First-principles data

1. Ga2Pu in P6/mmm: r²SCAN unit cell volume (3 atoms) 65.88 Å³
2. BaO6PdSe2 in C2/c: HSE conventional cell volume (40 atoms) 703.6 Å³
3. EuO8P2Sn in C2/m: r²SCAN unit-cell volume 319.2 Å³, number of formula units Z 2
4. Hf4OZn2 in C2/m: r²SCAN cell volume V 235.1 Å³, number of formula units Z 2, volume per atom 16.79 Å³
5. pyrochlore O7Ru2Y2: r²SCAN conventional cell volume 1045 Å³, number of atoms in the cell 88
6. PbSnTe4Tl2 in I-42m: r2SCAN+rVV10 unit-cell volume (Z = 2) 544.3 Å³
7. CePt2Si2 in P4/nmm: r²SCAN volume of the unit cell 178.3 Å³, number of formula units Z 2, volume per atom 17.83 Å³
8. cubic GeI3Rb: r²SCAN unit cell volume 206.1 Å³, number of formula units Z 1
9. ZrMo2O7 in Cmmm: r2SCAN+rVV10 volume of the unit cell (20 atoms) 257.2 Å³
10. AsGa2InP2 in I-4m2: optB88-vdW unit cell volume (12 atoms) 282.4 Å³, volume per atom 23.53 Å³
11. PdAg4Zn4 in I4/mmm: r²SCAN unit cell volume 278.2 Å³, number of atoms in the cell 18, volume per atom 15.46 Å³
12. Ge2Si in I-4m2: vdW-DF-cx unit cell volume 270.9 Å³, number of formula units Z 4, volume per atom 22.57 Å³
13. Ge2ScY in Pmc21: r²SCAN volume of the unit cell 167.7 Å³, number of formula units Z 2, volume per atom 20.96 Å³
14. AgAlMo2O8 in C2/c: r²SCAN conventional cell volume 678.7 Å³, number of atoms in the cell 48
15. Cl2F2SnTl2 in I4/mmm: r2SCAN+rVV10 volume of the unit cell (Z = 2) 345.7 Å³, volume per atom 24.69 Å³
16. F5MnRb2 in P4/mmm: r²SCAN (remark: not the ground state) cell volume V 150.1 Å³, number of atoms in the cell 8
17. GaI6Ir in F222: r2SCAN+D4 unit cell volume 2217 Å³, number of atoms in the cell 64
18. CuMo4Ti5 in P4/mmm: PET-OMat-S (machine-learned potential) cell volume (10 atoms) 156.2 Å³
19. K2O2Pd in Immm: HSE unit cell volume (10 atoms) 162.6 Å³
20. Si2SeCTe5 in P3m1: optB88-vdW cell volume 237.9 Å³, number of atoms in the cell 9
21. S5Sc7Si in Cmcm: r²SCAN volume of the unit cell (52 atoms) 960.4 Å³
22. In2NSb in Pna21: r²SCAN unit cell volume (Z = 4) 374.4 Å³
23. S3W in P4/ncc: GGA-PBEsol cell volume (Z = 4) 383.5 Å³, volume per atom 23.97 Å³
24. Ag2HgZn2 in I4mm: r2SCAN+rVV10 unit-cell volume (10 atoms) 165.1 Å³, volume per atom 16.51 Å³